{"compound": "SScSe₃TlZn", "space_group": "No. 1", "method": "DFT (PBEsol)", "lowest optical phonon frequency at Γ (imaginary shown as negative) [1/cm]": 51.90}
{"compound": "Ba2PdCuBi2", "space_group": "P-6m2", "method": "r2SCAN+rVV10", "number of 5p electrons per barium atom in filled states": 6.0, "barium 5p band centre (filled states only, Fermi level at zero) [eV]": -13.48, "number of 4d electrons per palladium atom in filled states": 9.5, "palladium 4d band centre (filled states only, Fermi level at zero) [eV]": -2.37, "number of 3d electrons per copper atom in filled states": 9.8, "copper 3d band centre (filled states only, Fermi level at zero) [eV]": -2.47}